1. Fr2AuCl5 (space group I4mm, #107): r²SCAN+rVV10 occupation n_5d per Au atom 9.0, VBM-referenced center of mass of the occupied Au 5d partial DOS -4.32 eV, occupation n_3p per Cl atom 5.5, VBM-referenced center of mass of the occupied Cl 3p partial DOS -2.16 eV
2. ZrCu4ZnAl2 (space group R-3m): DFT (r2SCAN) occupation n_3p per Al atom 2.9, centroid of the occupied Al 3p PDOS (EF = 0) -3.33 eV
3. Rb3Tl3As2 (space group Cmcm, #63): r²SCAN+rVV10 occupation n_4p per Rb atom 6.0, centroid of the occupied Rb 4p PDOS (EF = 0) -12.36 eV, occupation n_6s per Tl atom 1.7, centroid of the occupied Tl 6s PDOS (EF = 0) -5.92 eV, occupation n_6p per Tl atom 1.7, occupation n_4s per As atom 1.6
4. TiTa2Rh9 (space group P4/mmm): DFT (r2SCAN) occupation n_3d per Ti atom 2.7, centroid of the occupied Ti 3d PDOS (EF = 0) -2.35 eV, occupation n_5d per Ta atom 3.7, centroid of the occupied Ta 5d PDOS (EF = 0) -3.30 eV, occupation n_4d per Rh atom 8.2, centroid of the occupied Rh 4d PDOS (EF = 0) -2.97 eV
5. MnAmO3 (space group Pnma, #62): r²SCAN+U occupation n_3d per Mn atom 4.9, centroid of the occupied Mn 3d PDOS (EF = 0) -4.54 eV, occupation n_6d per Am atom 1.2, centroid of the occupied Am 6d PDOS (EF = 0) -4.79 eV, occupation n_5f per Am atom 6.2, centroid of the occupied Am 5f PDOS (EF = 0) -0.87 eV
6. RbAuH3 (space group I4/mmm, #139): DFT (r2SCAN) occupation n_4p per Rb atom 6.0, VBM-referenced center of mass of the occupied Rb 4p partial DOS -10.47 eV, occupation n_5d per Au atom 9.6, VBM-referenced center of mass of the occupied Au 5d partial DOS -3.30 eV, occupation n_1s per H atom 1.3, VBM-referenced center of mass of the occupied H 1s partial DOS -3.17 eV
7. C21H16O2S (space group P1, #1): r²SCAN+rVV10 occupation n_2p per C atom 2.8, VBM-referenced center of mass of the occupied C 2p partial DOS -4.58 eV, occupation n_1s per H atom 0.7, VBM-referenced center of mass of the occupied H 1s partial DOS -5.37 eV, occupation n_2p per O atom 4.5, VBM-referenced center of mass of the occupied O 2p partial DOS -4.08 eV
8. Ag3CuPd3O8 (space group C2/m): r²SCAN+U occupation n_2p per O atom 4.9, centroid of the occupied O 2p PDOS (EF = 0) -4.68 eV
9. Sc3AgC (space group I4/mcm, #140): DFT (r2SCAN) occupation n_3d per Sc atom 1.8, centroid of the occupied Sc 3d PDOS (EF = 0) -1.74 eV, occupation n_4d per Ag atom 9.7, centroid of the occupied Ag 4d PDOS (EF = 0) -5.00 eV, occupation n_2p per C atom 3.6, centroid of the occupied C 2p PDOS (EF = 0) -2.35 eV
10. C14H10Cl2Fe2O4Si (space group C2/c, #15): r²SCAN+rVV10 occupation n_3d per Fe atom 6.8, VBM-referenced center of mass of the occupied Fe 3d partial DOS -1.38 eV, occupation n_1s per H atom 0.7, VBM-referenced center of mass of the occupied H 1s partial DOS -6.44 eV, occupation n_3p per Si atom 1.9, VBM-referenced center of mass of the occupied Si 3p partial DOS -2.79 eV
11. CsHfPS5 (space group P-1): r²SCAN+rVV10 occupation n_5p per Cs atom 6.0, VBM-referenced center of mass of the occupied Cs 5p partial DOS -7.24 eV, occupation n_5d per Hf atom 2.6, occupation n_3p per P atom 2.8, occupation n_3p per S atom 4.6, VBM-referenced center of mass of the occupied S 3p partial DOS -2.04 eV
12. LaRuGa (space group C2/m): DFT (r2SCAN) occupation n_4s per Ga atom 1.2, centroid of the occupied Ga 4s PDOS (EF = 0) -6.50 eV, occupation n_4p per Ga atom 2.0, centroid of the occupied Ga 4p PDOS (EF = 0) -2.27 eV